TiCoSn (space group F-43m) was studied in vdW-DF2, where its formation enthalpy equals -0.22 eV atom⁻¹.

glassy (In2O3)0.407(Al2O3)0.22(SnO2)0.374 was studied in r2SCAN+rVV10 (remark: a learned potential made the glass; this method failed its lab check; its conductivities tend to be low), where its thermal conductivity (Allen-Feldman, 100 K) equals 0.411 W/mK, its thermal conductivity (Allen-Feldman, 150 K) equals 0.553 W/mK, its thermal conductivity (Allen-Feldman, 200 K) equals 0.655 W/mK, its thermal conductivity (Allen-Feldman, 250 K) equals 0.728 W/mK, its thermal conductivity (Allen-Feldman, 400 K) equals 0.843 W/mK and its thermal conductivity (Allen-Feldman, 500 K) equals 0.878 W/mK.

LaSnTe (space group P4/nmm, no. 129) was studied in r2SCAN+rVV10, where its real relative permittivity (n² − k²) at 633 nm equals 3.7 and its optical dielectric constant (imaginary part, 633 nm) equals 4.8.

Electrons in SrSbF5 (space group Pbcm) was studied in r2SCAN + spin-orbit coupling, where its maximum power factor divided by relaxation time at 300 K equals 8.9 ×10¹⁰ W/(m K² s), its maximum power factor divided by relaxation time at 600 K equals 23 ×10¹⁰ W/(m K² s) and its maximum power factor divided by relaxation time at 900 K equals 32 ×10¹⁰ W/(m K² s).

Within DFT-r2SCAN, the (100) facet of CsAuSn2 (space group Fd-3m, no. 227) is found to have a surface energy per unit area of 0.27 J m⁻².

AlGa3Te3Se (space group Cm, no. 8) (+1% equibiaxial strain in (001), other strain components zero) was studied in HSE06+D3, where its calculated E_gap equals 1.36 eV.

P-type carriers in K2ZnSi2O6 (space group C222_1, no. 20) was studied in HSE06 + spin-orbit coupling (remark: The holes are so heavy that they may hop rather than move in bands, which the calculation assumes), where its thermopower at 600 K for a doping level of 1e+18 cm⁻³ equals 818 uV/K, its thermopower at 600 K for a doping level of 1e+19 cm⁻³ equals 620 uV/K, its thermopower at 600 K for a doping level of 1e+20 cm⁻³ equals 422 uV/K and its thermopower at 600 K for a doping level of 1e+21 cm⁻³ equals 226 uV/K.

Sr2CaPd9 (space group R-3m) was studied in DFT-r2SCAN, where its elastic constant C11 equals 161 GPa, its elastic constant C12 equals 84.5 GPa, its elastic constant C13 equals 75.8 GPa, its elastic constant C33 equals 169 GPa, its elastic constant C44 equals 34.1 GPa and its elastic constant C14 equals 5.4 GPa.